A neutral Ni vacancy in TbMgNi [Cmcm] (Ni-rich) was studied in r2SCAN, where its defect formation energy (no ionic relaxation) equals 1.07 eV and its change in total magnetic moment excluding 4f moments equals 0.0 Bohr magnetons.
triclinic Pt2Sr13 [P-1] was studied in r2SCAN, where its C45 equals 0.8 GPa, its C46 equals -1.5 GPa and its C56 equals 0.6 GPa.
tetragonal Li10GeP2S12 [P42mc] was studied in HSE12s, where its electron effective mass m* equals 0.45 m_0.
Within r2SCAN, orthorhombic AgCuLa2 [Pmc21] is found to have a spectral width of the indefinite-permittivity range of 0.00 eV and a mean imaginary part of the interband dielectric function from 800 to 2500 nm of 48.
Within r2SCAN with HSE06 band edges, nitrogen on the oxygen site in inverse spinel Ga2MgO4 [Imma] (crystallographic site 8i, (x, y, z) = (0.24, 0.25, 0.0)) is found to have an unpaired electron count at charge +1 of 2, an unpaired electron count at charge 0 of 1 and an unpaired electron count at charge -1 of 0.00.
Co4GeSi [P4/mmm] was studied in AM05, where its electronic density of states near the Fermi level (within about 0.2 eV) equals 1.486 states/eV per atom, its spin polarization near the Fermi level equals -42.31 % and its max. atomic spin moment m_s equals 0.298 Bohr magnetons.
hexagonal Sr3Na3Sb2As [P-62m] was studied in r2SCAN+rVV10, where its average volume per atom equals 30.0 A^3/atom.
Within r2SCAN, V2Co3Ni3 [Pmmm] is found to have an elastic shear modulus of 121 GPa, a Young's modulus of 301 GPa, a Poisson ratio of 0.25, a ρ of 8.65 g/cm^3, a K of 199 GPa and an A^U of 0.76.
Within r2SCAN+U, Gd2Cu(SO4)2(TeO3)2 [P-1] is found to have an EFG tensor eigenvalue V_zz for Gd of 6.36 ×10²¹ V/m², a η_Q(Gd) of 0.82, an unsigned quadrupole coupling constant (QCC) of Gd of 195 MHz, a highest Gd NQR frequency of 108 MHz, an EFG tensor eigenvalue V_zz for Cu of -18.4 ×10²¹ V/m² and a η_Q(Cu) of 0.36.
orthorhombic PtRhRuTi [Pmmm] was studied in r2SCAN, where its electronic density of states at the Fermi level N(E_F) equals 0.83 per eV per atom.
Within r2SCAN, cubic Cu3B7O13Cl boracite is found to have a theoretical minimum vertical gap between the valence and conduction bands of 1.24 eV.
Within HSE06, a random alloy of CuIn0.625B0.375Se2 [I-42d] is found to have a theoretical band-gap energy (incl. SOC) of 1.19 eV.